Simulation summary

Compound	Space group	Functional	Result	experiment
I<sub>3</sub>Br<sub>2</sub>Cl	Cmcm	r2SCAN+rVV10	density 4.48 g/cm³; energy above competing phases 7 meV/atom; cohesive energy 1.56 eV/atom	-
Be<sub>3</sub>FeV<sub>2</sub>	P6<sub>3</sub>/mmc	r²SCAN	density 4.91 g/cm³; cohesive energy 4.38 eV/atom; states at Fermi level 0.39 per eV per atom	-
Fe<sub>4</sub>BaO<sub>5</sub>	Immm	r2SCAN+U	density 5.99 g/cm³; energy above competing phases 101 meV/atom	-
BaReF6	R-3	r²SCAN	density 6.29 g/cm³; cohesive energy 4.98 eV/atom	-
Al<sub>2</sub>RuTh	Cmcm	r²SCAN	density 8.20 g/cm³; cohesive energy 5.49 eV/atom; states at Fermi level 0.476 per eV per atom	-
LaSn2Pb	P4/mmm	PBEsol	density 8.827 g/cm³; mean distance to the nearest neighbour 3.383 Å; lattice constant a 4.797 Å; lattice constant c 4.770 Å; mean distance from Pb to its 12 nearest neighbours 3.386 Å; mean distance from Sn to its 12 nearest neighbours 3.386 Å	-
Be<sub>4</sub>BO<sub>4</sub>N	R3m	PBE	density 3.07 g/cm³; energy above competing phases 67 meV/atom; cohesive energy 6.27 eV/atom	-
NaCaAs	P-62m	r²SCAN	density 3.15 g/cm³; energy above competing phases 19 meV/atom; cohesive energy 3.04 eV/atom	-
Cu<sub>2</sub>O<sub>5</sub>Se	C2/c	r²SCAN	density 5.14 g/cm³; cohesive energy 3.71 eV/atom	-
BaCa2P2	P-3m1	r²SCAN	density 3.00 g/cm³; energy above competing phases -39 meV/atom; cohesive energy 3.95 eV/atom	-
SiO<sub>2</sub>	I-4m2	r²SCAN	density 1.59 g/cm³; energy above competing phases 45 meV/atom; cohesive energy 6.43 eV/atom	SiO2 (phase not stated): density = 2.6 g/cm³ (298 K), cohesive energy = 6.25 eV per atom (from heats of formation and atomization)
PbNaCs<sub>2</sub>Br<sub>2</sub>Cl<sub>4</sub>	I4/mmm	r²SCAN	density 3.94 g/cm³; energy above competing phases 50 meV/atom; cohesive energy 3.00 eV/atom; states at Fermi level 0.50 per eV per atom	-